Simulation summary

trigonal Au2 Ba1 Ca1 Sn2 in P-3m1, #164, 119Sn Mössbauer effect | DFT (r2SCAN) | Sn IS vs. CaSnO3 or SnO2: 1.97 mm/s | Sn Mössbauer ΔEQ: -1.13 mm/s | electric field gradient (EFG) Vzz at tin nuclei: 13.7 ×10²¹ V/m² | (Vxx − Vyy)/Vzz at the Sn site: 0.00
orthorhombic Ba4 Fe1 O10 Ti2 in Cmce, #64, at 600 K | r²SCAN+U | κL: 1.3 W/(m·K) | lattice thermal conductivity κl in the absence of isotopic disorder: 1.3 W/(m·K) | lattice thermal conductivity κL for 100 nm grains: 1.2 W/(m·K) | lattice component of thermal diffusivity: 0.48 mm²/s | constant-volume volumetric heat capacity ρc_v: 2.67 MJ/(m³ K) | heat-capacity-weighted anharmonic linewidth-to-frequency ratio in percent: 6.9
orthorhombic Ba4 In1 Nb1 O8 in Cmmm, #65, at 300 K | DFT (r2SCAN) | median MFP of heat-carrying phonons: 32 nm | median phonon group velocity (heat-carrying modes): 2.6 km s⁻¹ | median phonon lifetime (heat-carrying modes): 9.6 ps
monoclinic Bi1 Cu1 Te1(1 0 0) surface in C2/m, #12 | the study of adsorption in HSE06+D4 (starting from r²SCAN+rVV10's structures) | H adsorption energy (HSE06+D4): 0.71 eV | Cl adsorption energy (HSE06+D4): -0.42 eV | HSE06+D4 adsorption energy difference (H minus Cl): 1.13 eV
LaCo6Si6 in P6/mmm | DFT (r2SCAN) | wavelength of the dip in reflectivity: 620 nm | minimum reflectance of the dip: 37 %
cubic Al1 La3 in Pm-3m, #221 | DFT (r2SCAN) | logarithmic moment ω_log of the Eliashberg spectral function at the r2SCAN level: 6.3 meV | λL (clean limit, r2SCAN): 95 nm | clean-limit coherence length (r2SCAN): 5 nm | Fermi-surface variation of the superconducting energy gap Δ calculated with r2SCAN: 16 % | λ⟨ω²⟩ (r2SCAN): 184 meV²
hexagonal B1 Pt2 Y1 in P6_222, #180, mobile holes (h⁺) | r²SCAN with spin–orbit coupling (remark: The undoped crystal's own electrons and holes change the coefficient by 10 μV/K or more up to 10²¹ per cm³ at 300 K, up to 10²¹ at 600 K and up to 10²¹ at 900 K, and the second set's often at heavier doping and lower temperature too. Those values, of which some even have their sign reversed, hang on the overlap, and on giving electrons and holes the same relaxation time. r2SCAN can close a real gap. HSE06 gives these bands no gap) | Seebeck coefficient (1e+18 cm⁻³ doping, 600 K): -18 μV/K | Seebeck coefficient (1e+19 cm⁻³ doping, 600 K): -18 μV/K | Seebeck coefficient (1e+20 cm⁻³ doping, 600 K): -14 μV/K | Seebeck coefficient (1e+21 cm⁻³ doping, 600 K): 16 μV/K
monoclinic Cu2 K1 Li1 Se2 in C2/m, #12 | hybrid DFT (HSE06) | V/N: 19.9 Å3/atom
tetragonal Ge1 Ti8 in I4/mmm, #139, -1% uniaxial strain along [110] | GFN1-xTB (tight binding) | strain energy per atom: 0.504 meV per atom | σ_uniaxial (tensile > 0): -0.976 GPa
tetragonal Ba2 La4 O2 Sb3 in I4/mmm, #139, 121Sb Mössbauer effect | r²SCAN+rVV10 | ⟨δ⟩ relative to InSb: 1.43 mm/s
monoclinic Mg2 O7 Te2 in Cm, #8 | DFT (r2SCAN) | isochoric specific heat capacity (298 K): 0.488 J/g·K
cubic Au3 Sb4 Y3 in I-43d, #220, antisite Y on the Au sublattice (Y_{Au}) | r²SCAN with HSE06 band edges | no-phonon line energy for electron trapping by the defect in charge state +2: 0.53 eV | reorganization energy for electron capture by the q = +2 defect: 0.28 eV | ⟨ħω⟩ (e⁻ capture, initial q = +2): 6 meV | Huang–Rhys factor S (lower bound, electron capture, q = +2): 44.4 | classical barrier height Eb for radiationless electron capture at defect charge +2: 0.06 eV
triclinic C16H13BrO2S in P-1, #2 | hybrid DFT (HSE06) | calculated minimum vertical gap between the valence and conduction bands: 3.40 eV | calculated Eg^SOC: 3.40 eV
Sn2GeS4 in Cm | hybrid DFT (HSE06) | calculated bandgap: 0.90 eV
bixbyite indium sesquioxide, Mo–Ga defect pair (Mo_{In}–Ga_{In}) | DFT (r2SCAN) | lowest calculated energy vs. the NN pair (charge +3, separation 5.08 Å): 0.32 eV | lowest calculated energy vs. the NN pair (charge +3, separation 5.13 Å): 0.32 eV
Er5Sb3 in Pnma | r²SCAN+rVV10 | Bader partial charge averaged over Er sites: 1.20 e | Bader partial charge averaged over Sb sites: -1.96 e